Task: estimate the r²SCAN+rVV10 result for a marcasite-type copper diselenide (010)/pyrochlore calcium pyroniobate (110) stack (remark: this method failed a lab check: work of separation).
Answer: W$_{sep}$ 0.48 J/m2

Q: What does r²SCAN+rVV10 give for vanadium(V) fluoride (P2$_{1}$)?
A: The shortest V–F bond length is 1.69 Å.

Q: What does r²SCAN+rVV10 give for CeLa$_{2}$Cs$_{3}$S$_{6}$ (C2/m)?
A: The net spin moment is 0.1 Bohr magnetons per atom.

Task: estimate the strained cells' levels (r²SCAN, without spin-orbit coupling) result for orthorhombic barium digermanide (temperature: 600, bands: hse06, carriers: holes, doping: 19).
Answer: deformation potential E$_{def}$ of the valence band 1.1 eV

Task: estimate the r2SCAN result for Ti$_{4}$Hg$_{3}$SrO$_{12}$ (Im$\bar{3}$).
Answer: mean atomic volume 11 Å3/atom

Task: estimate the r2SCAN result for Pt$_{3}$Sr$_{2}$Ge (R$\bar{3}$m).
Answer: Sr 4d projected DOS at the Fermi level (states/eV per Sr atom) 0.41, Pt 5d projected DOS at the Fermi level (states/eV per Pt atom) 0.32, Ge 4s projected DOS at the Fermi level (states/eV per Ge atom) 0.11 and Ge 4p projected DOS at the Fermi level (states/eV per Ge atom) 0.46

Task: estimate the HSE06 + SOC result for the interface of Al$_{0.8125}$Ga$_{0.1875}$As$_{0.625}$P$_{0.375}$ with Al$_{x}$Ga$_{1-x}$As (x = 0.1875) (substrate: GaAs(001)).
Answer: band offset CBM(Al$_{0.1875}$Ga$_{0.8125}$As) − CBM(Al$_{0.8125}$Ga$_{0.1875}$As$_{0.625}$P$_{0.375}$) 0.105 eV, band offset VBM(Al$_{0.8125}$Ga$_{0.1875}$As$_{0.625}$P$_{0.375}$) − VBM(Al$_{0.1875}$Ga$_{0.8125}$As) -0.493 eV, calculated E$_{g}$(Al$_{0.8125}$Ga$_{0.1875}$As$_{0.625}$P$_{0.375}$) 1.922 eV and calculated E$_{g}$(Al$_{0.1875}$Ga$_{0.8125}$As) 1.534 eV

Q: What does r²SCAN with HSE06 band edges give for Sc vacancy in thortveitite (Sc2Si2O7) (C2/m)?
A: The emission linewidth at room temperature for electron capture by the -2 charge state is 0.82 eV.

Q: What does r2SCAN give for V6NiSb (Pm-3)?
A: The average volume of vanadium atoms by Bader partitioning is 12.0 Å^3, the average volume of nickel atoms by Bader partitioning is 16.1 Å^3 and the average volume of antimony atoms by Bader partitioning is 22.2 Å^3.

Q: What does r2SCAN give for Ta$_{3}$LuO$_{9}$ (P2$_{1}$/m)?
A: The K$_{0}$ is 154 GPa.

Task: estimate the DSH result for ZnAuCsTeSe (C2/m).
Answer: calculated VBM–CBM gap 3.4 eV

Q: What does HSE06 give for CoCeKSe$_{3}$ (Cmcm)?
A: The calculated VBM–CBM gap is 1.4 eV.

Q: What does r2SCAN give for W2IrRu (I4/mmm)?
A: The mass density is 18.54 g/cm^3, the mean NN distance is 2.749 Å, the lattice parameter along the a axis is 3.919 Å, the c-axis length is 7.712 Å and the Ru-site bond length averaged over the 12 nearest neighbours is 2.756 Å.

Task: estimate the r2SCAN result for Ga$_{5}$Zn$_{5}$Ag$_{2}$ (C2/m).
Answer: average Bader charge of Ag -0.32 e, average Bader charge of Zn 0.10 e and average Bader charge of Ga 0.03 e

Task: estimate the r2SCAN result for V3PN (Cmcm).
Answer: formation enthalpy -1.1 eV per atom

Q: What does r2SCAN give for Co$_{4}$GeSi$_{3}$ (R3)?
A: The mass density is 7.49 g/cm^3, the decomposition energy (negative if stable) is 42 meV/atom, the cohesive energy of the solid is 4.94 eV per atom and the density of states at the Fermi level is 0.17 per eV per atom.